- hexagonal Ga1 Pt1 Sr1 (space group P6_3/mmc): r2SCAN 450 nm reflectance 54 %, 550 nm reflectance 54 %, 633 nm reflectance 47 %, 650 nm reflectance 47 %
- TaN(10-11) (P-6m2) grown on tetragonal Th2N2Te(101): r2SCAN+rVV10 (remark: this method failed a lab check: work of separation) work of separation 2.47 J m-2
- cubic Au3 Nb1 Te4 (space group P-43m), (110) in-plane biaxial strain of -2%: PBEsol (remark: doubtful) ε∞ (isotropic average) 11.87, n∞ (orientational average) 3.445
- L12 TiIr3 (space group Pm-3m): PBEsol + SOC phonon energy at which the cumulative resistivity at 77 K reaches 50% of its total 18 meV
- (210) orthorhombic Mn1 Si1 Zr1 surface (space group Pnma): r2SCAN adsorption energy of the undissociated NH3 molecule with the r²SCAN meta-GGA -1.23 eV
- cubic Ga2 In6 O8 Pt1 (space group Fm-3m): r2SCAN formation enthalpy -1.7 eV atom⁻¹
- monoclinic F2 Sn1 V1 (space group C2/m): r2SCAN+U+rVV10 average net Bader charge per Sn atom 0.06 e, average net Bader charge per V atom 1.60 e, average net Bader charge per F atom -0.83 e
- trigonal Fe2 Ni7 (space group P-31m): r2SCAN electronic density of states at the Fermi level N(EF) 0.78 per eV per atom
- RbPdH (space group Cmcm): r2SCAN main component Vzz of the EFG tensor at Rb -4.41 ×10²¹ V/m², electric field gradient asymmetry η at the rubidium nucleus 0.97, Rb quadrupolar coupling constant CQ (absolute value) 14.2 MHz, highest NQR transition frequency for Rb 8.16 MHz, main component Vzz of the EFG tensor at H -0.61 ×10²¹ V/m², electric field gradient asymmetry η at the hydrogen nucleus 0.69
- orthorhombic Au5 Sr2 Zn5 (space group Pmmm): r2SCAN V/N 20 Å³/atom
- monoclinic Au2 Mg2 Pd5 (space group C2/m): r2SCAN 450 nm reflectance 55 %, 550 nm reflectance 59 %, 633 nm reflectance 62 %, 650 nm reflectance 62 %
- Ca6AsP2N (space group P21/c): r2SCAN stiffness matrix element C46 -4.4 GPa
- trigonal Sn8 Sr1 (space group P-3m1): r2SCAN+rVV10 formation enthalpy -0.2 eV atom⁻¹
- rhombohedral Ba3 Ir1 La1 O6 (space group R-3c), hole carriers: r2SCAN + SOC (remark: The holes are so heavy that they may hop rather than move in bands, which the calculation assumes) maximum power factor per unit relaxation time (PF/τ) at 300 K 5.7 ×10¹⁰ W/(m K² s), maximum power factor per unit relaxation time (PF/τ) at 600 K 4.8 ×10¹⁰ W/(m K² s), maximum power factor per unit relaxation time (PF/τ) at 900 K 3.9 ×10¹⁰ W/(m K² s)
- monoclinic Cl6 In2 Na1 Tl3 (space group C2/m): r2SCAN+rVV10 V/N 29 Å³/atom
- (110) tetragonal Ag2 Br1 Cl1 surface (space group I-42d), 8.5-Å-thick slab: HSE06 calculated band gap 2.8 eV
- Pu2TcN3 (space group Immm): r2SCAN formation enthalpy -1.2 eV atom⁻¹
- tetragonal Cl7 Fr3 Hg2 (space group I4/mmm): r2SCAN+rVV10 energy above the convex hull 1 meV atom⁻¹, density ρ 5.58 g/cm^3, formation energy per atom including spin-orbit coupling -1.608 eV atom⁻¹
- orthorhombic Gd2 O1 Se2 (space group Pnma): r2SCAN energy above the convex hull 0.0 meV atom⁻¹, cohesive energy Ec 5.93 eV atom⁻¹, density ρ 7.14 g/cm^3
- Mn2 S1 Se2, freestanding sheet, bilayer, parallel stacking, Se over Se: r2SCAN+rVV10+SOC calculated band gap 0.0 eV
- YNiSb (space group F-43m): revPBE formation enthalpy -0.9 eV atom⁻¹
- trigonal Al1 As3 B1 Ga1 (space group P3m1), +3% biaxial strain parallel to (0001), zero out-of-plane strain: PBEsol energy relative to the unstrained structure 19.48 meV atom⁻¹, avg. in-plane stress (+ = tension) 4.990 GPa
- monoclinic C3 Ga3 Nb4 Sc2 (space group C2/c): r2SCAN main component Vzz of the EFG tensor at Sc 2.29 ×10²¹ V/m², electric field gradient asymmetry η at the scandium nucleus 0.34, Sc quadrupolar coupling constant CQ (absolute value) 12.2 MHz, highest NQR transition frequency for Sc 2.57 MHz
- monoclinic S3 Sb1 Sc1 (space group P2_1/m): r2SCAN + SOC (remark: The undoped crystal's own electrons and holes change the coefficient by 10 μV/K or more up to 10¹⁸ per cm³ at 900 K, and the second set's often at heavier doping and lower temperature too. Those values hang on the gap, and on giving electrons and holes the same relaxation time. r2SCAN usually makes a gap too narrow. HSE06 gives these bands a gap of 1.31 eV) ratio of electrical conductivity to relaxation time along the highest-conductivity axis at 600 K without doping 0.0011 ×10¹⁸ per Ω m s, ratio of electrical conductivity to relaxation time along the highest-conductivity axis at 900 K without doping 0.037 ×10¹⁸ per Ω m s, relaxation-time-normalized conductivity at 600 K (undoped, second-highest principal value) 0.0010 ×10¹⁸ per Ω m s, relaxation-time-normalized conductivity at 900 K (undoped, second-highest principal value) 0.032 ×10¹⁸ per Ω m s, intrinsic conductivity per relaxation time σ/τ at 600 K along the least conductive axis 0.00038 ×10¹⁸ per Ω m s, intrinsic conductivity per relaxation time σ/τ at 900 K along the least conductive axis 0.010 ×10¹⁸ per Ω m s
- trigonal Bi2 Ca1 Mg4 Te2 (space group P-3m1): r2SCAN+rVV10 V/N 31 Å³/atom
- hexagonal C1 Ta2 Zn1 (space group P6_3/mmc): r2SCAN G 110 GPa, Young modulus 277 GPa
- (0001) hexagonal N1 Ti3 surface (space group P6_322), half a layer of N termination above 3 Ti: r2SCAN direction-averaged surface stress (tensile positive) 1.0 N/m
- tetragonal Cs1 Nb1 Rb2 S4 (space group I-42m): RS-DDH calculated lowest direct band-gap energy E_dir 4.723 eV
- CsCrP2Se6S (space group C2): r2SCAN+rVV10 electron density-of-states effective mass 2.5 mₑ, effective density of states in the conduction band at 300 K 1e+20 per cm³, spacing of the two lowest conduction bands in the spin channel of the CBM 0.03 eV, hole mass 3.2 mₑ, DOS effective mass m*_DOS (holes) 3.8 mₑ, valence-band effective DOS at 300 K 1.8e+20 per cm³
- (100) NaCl-type MnTe surface, MnTe termination above MnTe, from the bulk band edges: HSE06 surface electron affinity χ 3.6 eV
- HfTiGe (space group P4/nmm): rSCAN average DOS within approximately ±0.4 eV of the Fermi level 0.729 states/eV per atom
- Ti3TaMn2 (space group P4/mmm): r2SCAN absorption cross section per unit volume of a small sphere in water from 400 to 700 nm 11 μm²/μm³, absorption cross section per unit volume of a small sphere in water from 700 to 1350 nm 5.1 μm²/μm³